## Al$_2$BeSiN$_4$ (I$\bar{4}$)
DFT-r2SCAN results
net moment: 0.00 μB/formula unit

## Sc6CoSb2 (P-62m)
r2SCAN+rVV10 results
total magnetization per formula unit: 3.31 μ_B

## Sr6Ti9ReO26 (P-3m1)
r2SCAN+U results
total spin moment: 0.00 μB per formula unit

## Ni$_6$PdPt$_2$Fe$_3$ (Pmm2)
WC results
remark: another spin order may be lower
net magnetic moment: 14.03 μB per formula unit

## Mg$_2$Ag$_2$AsO$_6$ (C2/m)
DFT-r2SCAN results
magnetic moment per formula unit: 0.84 μB

## BaNa$_2$Si$_2$O$_6$ (P2$_1$)
DFT-r2SCAN results
total magnetic moment: 0.00 μB/formula unit

## USi2 (I41/amd)
LAK results
remark: in its own antiferromagnetic order
magnetic moment: 0.00 μB/formula unit

## Eu2PdTl (P4/mmm)
DFT-r2SCAN results
remark: the magnetic order is undecided
net magnetic moment: 0.00 μB per formula unit

## Co$_{21}$B$_6$Sb$_2$ (Fm$\bar{3}$m)
DFT-PBE results
net moment per formula unit: 18.65 μB

## In$_2$CuCa (Cmcm)
DFT-PBE results
net magnetic moment: 0.00 μB/formula unit

## Mn$_2$TaHf (I4$_1$/amd)
DFT-PBEsol results
total spin moment: 0.39 μB per formula unit

## BaVSi2O7 (Cmcm)
r2SCAN+U results
total spin moment per formula unit: 0.00 μB

## VCaO$_2$ (R$\bar{3}$m)
DFT-r2SCAN results
total spin moment: 0.00 μB per formula unit

## Zn$_2$CoMn (I4/mmm)
DFT-HSE06 results
remark: other calculations of this phase find no net moment
total spin moment: 5.27 μB/formula unit

## KLiWO$_4$ (lithium potassium tungstate) (P6$_3$)
DFT-r2SCAN results
magnetic moment: 0.00 μB/formula unit

## MnCuRbS$_2$ (I$\bar{4}$m2)
DFT-r2SCAN results
remark: other calculations of this phase find no net moment
magnetic moment: 5.0 μB per formula unit

## Co$_3$LaPu$_4$ (I4/mcm)
AM05 results
remark: doubtful; another spin order may be lower
net magnetic moment: 19.34 μB per formula unit

## orthorhombic K2ZnTe2 (Ibam)
r2SCAN+rVV10 results
magnetic moment: 0.00 μB per formula unit

## BiLuCl$_6$ (R3)
DFT-PBEsol results
total magnetic moment: 0.00 μB/formula unit

## ScCr2B6 (P6/mmm)
DFT (LDA) results
total spin moment: 2.05 μB/formula unit

## MoSn$_2$La$_{12}$KO$_{24}$ (R$\bar{3}$)
DFT-r2SCAN results
remark: the magnetic order is undecided
total spin moment: 3.00 μB/formula unit

## Mo$_2$YLaO$_8$ (I$\bar{4}$m2)
DFT-PBEsol results
remark: another spin order may be lower
total spin moment: 1.87 μB per formula unit

## WIr$_2$O$_7$ (P$\bar{1}$)
r2SCAN+rVV10 results
remark: the magnetic order is undecided
net magnetic moment: 0.89 μB per formula unit

## LiSbS$_2$ (P2$_1$/m)
DFT-r2SCAN results
magnetic moment: 0.00 μB per formula unit